Computed values

Crystal & Space group & Method & Calculated bandgap in the monolayer limit [eV] \\
\hline
MnRe2O8 & C2/m & HSE & 3.86 \\